Calculated properties

formula, space group, case, lab value, theory, remark, formation energy per atom [eV/atom]
BaTa4O11, P6322, -, -, r2SCAN, -, -3.19
Hf3Pt2FeAl3 intermetallic, "P-62m, hexagonal", -, -, PBEsol, -, -0.82
Au2CuSnTe4 (gold copper tin telluride), "I-42m, tetragonal", -, -, PET-MAD-S 1.6 (machine-learned potential), -, -0.11
Pd6Cu5Al, Cmmm, -, -, r2SCAN, -, -0.34
Cl2 Cu3 F6 Ti1, "P-1, triclinic", -, -, r2SCAN+U, -, -2.16
Cu2InAlS4, I-4, -, -, HSE06, -, -0.81
NbV4Ga intermetallic, "Cmmm, orthorhombic", -, -, r2SCAN, -, -0.11
MgSnS2 (magnesium tin sulfide), "P4/nmm, tetragonal", -, -, SOGGA, -, -0.89
Rb3NdDy2S6 (rubidium neodymium dysprosium sulfide), "C2/m, monoclinic", -, -, r2SCAN+rVV10, -, -2.16
Cs1 O4 Pm1 Si1, "P2_1/m, monoclinic", -, -, r2SCAN, -, -3.10
Cd1 Li1 O4 P1, "I-4, tetragonal", -, -, WC, -, -2.03
MgSc2TiO, P4/mmm, -, -, HSE06, doubtful: it includes the strain energy of another functional's geometry, -1.14
NaTlSnBr6 (sodium thallium tin bromide), "P-31c, trigonal", -, -, r2SCAN+rVV10, -, -1.01
Co4Ni2Al9 intermetallic, "R3, rhombohedral", -, -, r2SCAN, -, -0.48
MgCuAl intermetallic, "I4mm, tetragonal", -, -, SCAN, -, -0.16
Zr0.233Ti0.767N, Fm-3m, random alloy, -, r2SCAN, -, -1.90
HgPdSe2 (mercury palladium selenide), "C2/m, monoclinic", -, -, r2SCAN+rVV10, -, -0.31
VNiSi (vanadium nickel silicide), "Pnma, orthorhombic", -, -, r2SCAN, -, -0.62
Ta3Si (tantalum silicide), "I4/mmm, tetragonal", -, Ta3Si (P42/n): formation enthalpy -37 kcal/mol (298 K), r2SCAN, -, -0.10
Mg4Sn3GeAs8, P1, -, -, r2SCAN, doubtful: two programs disagree under PBEsol, -0.40
Fe2Ni, Cmcm, -, -, r2SCAN, -, -0.04
Cu4 O12 Sb1 Ta2 Zn1, "P1, triclinic", -, -, r2SCAN+U, -, -1.81
K3TiS3 (potassium titanium sulfide), "C2/m, monoclinic", -, -, r2SCAN+rVV10, -, -1.52
Ag2In2GeS6, Cc, -, -, r2SCAN, -, -0.53